DFT results

Crystal & Space group & Theory & Remark & Result \\
\hline
orthorhombic Mg$_{2}$FeRuB$_{2}$ & F222 & r²SCAN & - & total magnetic moment 0.00 μB per formula unit \\
orthorhombic Hf$_{2}$ZrO & Cmmm & r²SCAN & - & total moment μ$_{tot}$ 0.00 μB per formula unit \\
hexagonal Na$_{2}$SO$_{4}$ & P6$_{2}$22 & r²SCAN+rVV10 & - & total spin moment 0.00 μB/formula unit \\
trigonal VSnS$_{3}$Se & P3m1 & r²SCAN & another spin order may be lower & magnetic moment 1.02 μB per formula unit \\
orthorhombic CaZn$_{2}$CoTe$_{4}$ & Pnma & r²SCAN & - & net moment 0.00 μB/formula unit \\
LiScBi & P63/mmc & GGA-PBE & - & net moment 0.00 μB/formula unit \\
tetragonal Mn$_{2}$Co$_{5}$RhAl$_{8}$ & I4/mmm & GGA-PBEsol & another spin order may be lower & net moment 3.37 μB/formula unit \\
rhombohedral MgCoMn$_{3}$O$_{8}$ & R$\bar{3}$m & r²SCAN & - & net magnetic moment 12.00 μB/formula unit \\
trigonal SrWON$_{2}$ & P3$_{1}$ & rev-vdW-DF2 & - & magnetic moment 0.00 μB per formula unit \\
L10 MnPd & P4/mmm & GGA-PBEsol & not the ground state & magnetic moment 4.40 μB per formula unit \\
orthorhombic MnTiO$_{4}$ & Cmmm & r²SCAN+U & - & total magnetic moment per formula unit 0.00 μB \\
Sc3MnC4 & Immm & GGA-PBEsol & - & magnetic moment per formula unit 0.00 μB \\
cubic TaRuAs & F$\bar{4}$3m & GGA-PBEsol & - & magnetic moment 0.00 μB/formula unit \\
tetragonal FeSc$_{2}$TaS$_{6}$ & I4$_{1}$/amd & r²SCAN+rVV10 & - & magnetic moment 0.00 μB per formula unit \\
orthorhombic ZnBeF$_{4}$ & Cmcm & r²SCAN & - & magnetic moment 0.00 μB per formula unit \\
YRhO3 & Pnma & r²SCAN+rVV10 & - & net moment per formula unit 0.00 μB \\
NiPO3 & C2/m & GGA-PBE & - & total spin moment 0.00 μB/formula unit \\
tetragonal Ba$_{2}$FeTcO$_{6}$ & P4/mmm & r²SCAN+U & - & M$_{tot}$ per f.u. 0.00 μB \\
monoclinic CsCoF$_{6}$ & C2/m & r²SCAN+U & - & total magnetic moment 0.00 μB per formula unit \\
AlVMoO7 & Pnma & r²SCAN+U & - & total spin moment 0.00 μB/formula unit \\
tetragonal Ce$_{2}$BiO$_{2}$ & I4/mmm & SCAN & other calculations of this phase find no net moment & magnetic moment 1.44 μB per formula unit \\
rhombohedral K$_{2}$Cu$_{3}$S$_{2}$F & R$\bar{3}$m & r²SCAN+rVV10 & - & M$_{tot}$ per f.u. 0.00 μB \\
orthorhombic MgNiMoO(PO$_{4}$)$_{2}$ & Pnma & r²SCAN+U & - & magnetic moment 0.00 μB/formula unit \\
AuCu3-type YPd$_{3}$ & - & r²SCAN & - & magnetic moment 0.00 μB per formula unit \\
MoVS2Se2 & P3m1 & BEEF-vdW & another spin order may be lower & total magnetic moment 0.95 μB per formula unit \\
dolomite-type BaTi(BO$_{3}$)$_{2}$ & - & r²SCAN+rVV10 & - & magnetic moment 0.00 μB per formula unit \\
ZrNiAg2 & P-1 & r²SCAN & - & magnetic moment per formula unit 0.00 μB \\
tetragonal LuInTe & P4/nmm & r²SCAN+rVV10 & the magnetic order is undecided & net magnetic moment 0.2 μB per formula unit \\
ZrGa & I41/amd & r²SCAN & - & total spin moment 0.00 μB/formula unit \\
monoclinic Sr$_{2}$MgZn$_{2}$O$_{5}$ & C2/m & r²SCAN & - & total magnetic moment 0.00 μB per formula unit \\
orthorhombic La$_{2}$RuC$_{4}$ & Ibam & r²SCAN & - & total magnetic moment 0.00 μB per formula unit \\
triclinic Na$_{3}$Mg$_{4}$InSi$_{8}$O$_{22}$F$_{2}$ & P1 & r²SCAN & - & total magnetic moment per formula unit 0.00 μB \\